crystal, space group, theory, remark, result
Fe₂Mo₃NaO₁₂, "P1̄, no. 2", r²SCAN+U, -, unit cell volume 524.5 Å³; number of atoms in the cell 36; volume per atom 14.57 Å³
AsKSe₂, "Cc, no. 9", r²SCAN+rVV10, -, unit cell volume (32 atoms) 968.0 Å³
Tl2Ti4O9, C2/m, r²SCAN+rVV10, -, conventional cell volume 820.2 Å³; number of formula units Z 4
SiSn, "P6̄m2, no. 187", PBEsol, -, unit cell volume 107.5 Å³; number of formula units Z 2
Al₃Fe, "P4₂/mnm, no. 136", PET-OMat-S (machine-learned potential), -, unit cell volume 250.7 Å³; number of formula units Z 4; volume per atom 15.67 Å³
Ba₃O₄, "P6₃/mmc, no. 194", r2SCAN, -, cell volume V 323.1 Å³; number of atoms in the cell 14
Al₂Co₃Pt, "Cm, no. 8", HISS, doubtful, volume of the conventional unit cell 160.5 Å³; number of formula units Z 2; volume per atom 13.38 Å³
CoCu₃In₂, "P6₃/mmc, no. 194", r2SCAN, -, unit-cell volume 177.0 Å³; number of atoms in the cell 12; volume per atom 14.75 Å³
In3BN3P, Cm, PBEsol, -, unit cell volume (Z = 2) 238.3 Å³
CaIn₄La₂Sr, "R3̄m, no. 166", r2SCAN, -, volume of the conventional unit cell (hexagonal axes) 742.8 Å³; number of atoms in the cell 24; volume per atom 30.95 Å³
AgCrS₄Ti, "P2/m, no. 10", r2SCAN, -, unit cell volume 133.5 Å³; number of atoms in the cell 7; volume per atom 19.07 Å³
AgBaSe₃Y, "Cmcm, no. 63", PBE, -, unit cell volume (Z = 4) 659.3 Å³